Task: estimate the DFT-r2SCAN result for monoclinic YIrO₅ (C2/c).
Answer: density of states at the Fermi level with spin-orbit coupling 0.32 per eV per atom and binding energy per atom relative to free atoms (SOC included) 5.23 eV per atom

Task: estimate the r²SCAN + spin-orbit coupling result for trigonal Bi₄SnTe₇ (P3̄m1) (remark: The undoped crystal's own electrons and holes change the coefficient by 10 μV/K or more up to 10¹⁹ per cm³ at 300 K, up to 10²⁰ at 600 K and up to 10²⁰ at 900 K, and the second set's often at heavier doping and lower temperature too. Those values, of which some even have their sign reversed, hang on the gap, and on giving electrons and holes the same relaxation time. r2SCAN usually makes a gap too narrow. HSE06 gives these bands a gap of 0.06 eV).
Answer: intrinsic S at 300 K 80 μV K⁻¹

Q: What does PBEsol+DMFT give for manganese replacing iron (MnFe) in cubic Hf₂FeIr (Fm3̄m) (1 in 8)?
A: The long-time d-shell moment in the paramagnet (maximum over sites) is 1.324 μ_B and the largest instantaneous d-shell magnetic moment is 1.991 μ_B.

Q: What does DFT-PBEsol give for Ca2Co2BSi (Immm) (-2% biaxial strain in the (100) plane)?
A: The V/N is 17.0 A^3/atom.

Task: estimate the r²SCAN+rVV10 result for orthorhombic Rb₂TiPoS₂ (Cmcm).
Answer: electron DOS mass mde 2.8 m0, effective density of states in the conduction band at 300 K 1.2e+20 cm⁻³, splitting between the lowest and second-lowest conduction bands 0.41 eV, hole effective mass 0.80 m0, density of states effective mass of holes 1.7 m0 and effective DOS Nv (T = 300 K) 5.4e+19 cm⁻³

Q: What does DFT-r2SCAN give for tetragonal Zr₅IrZn₄ (P4/mmm)?
A: The rigidity modulus is 41.7 GPa, the elastic modulus (E) is 113 GPa, the Poisson's ratio (μ) is 0.35, the ρ_calc is 8.28 g cm⁻³, the bulk modulus B is 127 GPa and the elastic anisotropy index Aᵁ is 1.6.

Q: What does DFT-r2SCAN give for monoclinic Ti₂CuSi₂ (C2/m)?
A: The heat of formation is -0.63 eV per atom.

Task: estimate the DFT-PBEsol result for monoclinic NaSbS₂ (C2/m) (remark: doubtful).
Answer: hole eff. mass (directional harmonic avg.) 0.727 m0

Q: What does DFT-HSE06 give for two-layer pseudowollastonite (CaSiO₃) (-1% biaxial strain in the (001) plane)?
A: The computed energy band gap is 6.49 eV.

Q: What does r²SCAN+rVV10 give for 67.9SnO₂-13.1In₂O₃-13.1ZnO-6Ga₂O₃ glass (mol%) (remark: a learned potential made the glass)?
A: The high-frequency dielectric constant is 4.34 and the static dielectric constant ε0 is 16.2.

Q: What does DFT-r2SCAN give for tetragonal SrPdF₄ (I4/mcm) (remark: By 300 K the gap moves by over half of itself, which is too much for a theory of second order)?
A: The temperature coefficient of the valence band edge at 300 K (fixed lattice) is 1.13 meV/K, the zero-point renormalization of the valence band maximum at fixed lattice parameters is 401 meV and the phonon-induced shift of the valence band top at T = 300 K in a fixed cell is 610 meV.

Q: What does Hartree-Fock give for monoclinic TlCdFBr₂ (P2₁/m) (+1% biaxial strain in the (001) plane)?
A: The computed energy band gap is 10.25 eV.

Q: What does DFT-r2SCAN give for Pd9AuSb2 (P4/mmm)?
A: The EFG Vzz (Sb) is -2.85 ×10²¹ V/m², the EFG asymmetry parameter η at the Sb site is 0.00, the size of the Sb NMR quadrupolar coupling CQ is 37.4 MHz and the Sb NQR frequency ν_NQR (highest line) is 11.2 MHz.

Task: estimate the r²SCAN+U result for MgNiGe2O6 (C2/c) (at 300 K).
Answer: a-axis phonon thermal conductivity κph 7.2 W m-1 K-1, b-axis lattice thermal conductivity 5.8 W m-1 K-1 and lattice thermal conductivity κl in the c direction 9.7 W m-1 K-1

Q: What does r²SCAN+rVV10 give for La₀.₂₉Hf₀.₂₆Al₀.₂₄Zr₀.₂₁O₁.₅₈₃N₀.₁₀₁ glass (remark: a learned potential made the glass)?
A: The vibrational specific heat (harmonic, T = 500 K) is 0.430 kJ/(kg K) and the vibrational specific heat (harmonic, T = 600 K) is 0.444 kJ/(kg K).

Q: What does r²SCAN+rVV10 give for In2TeSe4 (I4/m)?
A: The bulk modulus divided by modulus of rigidity is 1.40, the longitudinal elastic wave velocity (vl) is 2.96 km s⁻¹, the transverse acoustic velocity is 1.79 km s⁻¹, the Debye sound velocity vD is 1.98 km s⁻¹, the Debye temperature TD is 193 K and the minimum lattice thermal conductivity is 0.39 W m-1 K-1.